Computed values

We ran AM05 on LiNb2O5 (Cmcm) and found that its conventional cell volume (32 atoms) is 401.5 Å³ and its volume per atom is 12.55 Å³. When NiFe (P2/m) is calculated with WC, the conventional cell volume (Z = 4) is 87.04 Å³ and the volume per atom is 10.88 Å³. We ran r2SCAN on FeHg4Se5 (Cm) and found that its conventional cell volume (Z = 4) is 1125 Å³. When vacancy-ordered double perovskite Cl6Rb2Ti is calculated with r²SCAN+rVV10, the conventional cell volume (Z = 4) is 955.1 Å³ and the volume per atom is 26.53 Å³. When C2TaZr (P-3m1) is calculated with PBE, the conventional cell volume (12 atoms) is 144.8 Å³. We ran r2SCAN on Cu2GeP2SiZr2 (P-4m2) and found that its conventional cell volume is 123.6 Å³ and its number of formula units Z is 1. When ordered W0.5Mo0.5S2 (R3m) is calculated with MACE-MPA-0+D3(BJ) (machine-learned potential), the conventional cell volume (hexagonal axes, 18 atoms) is 316.5 Å³. When Sn2TmZn (P4/nmm) is calculated with PBEsol, the conventional cell volume (Z = 2) is 178.3 Å³.